Simulation summary

Q: What does r²SCAN+U and HSE06 give for magnesium vanadium oxide (MgV4O10) (P-1)?
A: The highest polar LO phonon frequency is 1047 cm-1.

Q: What does r2SCAN meta-GGA give for calcium yttrium aluminum oxide (CaYAl3O7) (Cmm2) (remark: has imaginary modes)?
A: The highest polar LO phonon frequency is 968 cm-1.

Task: estimate the r²SCAN and PBEsol+U result for YCu7O12 (Im-3).
Answer: highest polar LO phonon frequency 632 cm-1

Task: estimate the r2SCAN meta-GGA result for CaZn(CO3)2 (R-3).
Answer: highest polar LO phonon frequency 1568 cm-1

Task: estimate the r²SCAN+rVV10 and PBEsol+U result for bismuth manganese selenide (Bi6MnSe10) (R-3m).
Answer: highest polar LO phonon frequency 186 cm-1

Task: estimate the r²SCAN and r²SCAN+rVV10 result for BaGeS3 (P21/c).
Answer: highest polar LO phonon frequency 451 cm-1

Q: What does r²SCAN and HSE06 give for Mg2InIrO6 (R3)?
A: The highest polar LO phonon frequency is 720 cm-1.

Task: estimate the r²SCAN and r²SCAN+rVV10 result for CuIn3P2Te2 (P-4m2).
Answer: highest polar LO phonon frequency 320 cm-1

Q: What does r²SCAN and r²SCAN+rVV10 give for CdC2H3PO3·H2O (Pmn21)?
A: The highest polar LO phonon frequency is 3541 cm-1.

Q: What does r2SCAN meta-GGA give for CaBi2B4O10 (P-1)?
A: The highest polar LO phonon frequency is 1497 cm-1.

Q: What does r²SCAN and HSE06 give for silver bismuth copper fluoride (AgBiCu2F8) (I422)?
A: The highest polar LO phonon frequency is 556 cm-1.

Task: estimate the r2SCAN meta-GGA result for YAgSeS (P21).
Answer: highest polar LO phonon frequency 312 cm-1

Task: estimate the r2SCAN meta-GGA result for AgPdGaO4 (Imma).
Answer: highest polar LO phonon frequency 642 cm-1

Q: What does r2SCAN meta-GGA give for barium nickel nitride (BaNiN3) (C2/m)?
A: The highest polar LO phonon frequency is 1985 cm-1.